DFT results

| Compound | Symmetry | Method | Remark | Result |
|---|---|---|---|---|
| HfGe3O8 | P2 | MACE-MPA-0 (machine-learned potential) | - | cell volume 122.2 Å³; number of formula units Z 1; volume per atom 10.19 Å³ |
| CdCo3O4 | P-4m2 | PBEsol | not the ground state | cell volume (8 atoms) 95.56 Å³ |
| Fe5O6 | P21/c | r2SCAN+U | - | cell volume (Z = 4) 447.9 Å³ |
| TaNb4Ru5 | P2/m | PET-OMat-S (machine-learned potential) | - | cell volume 161.0 Å³; number of formula units Z 1 |
| LaIrGe2Si | I4mm | r²SCAN | - | cell volume (10 atoms) 193.6 Å³ |
| CsRbLiRhBr6 | P3m1 | PBEsol | - | cell volume (Z = 1) 299.1 Å³; volume per atom 29.91 Å³ |
| RbK3Ta4O12 | P4/mmm | r²SCAN | - | cell volume (20 atoms) 256.8 Å³ |
| TlInSeBr6 | I-4 | r²SCAN | - | cell volume 569.1 Å³; number of atoms in the cell 18 |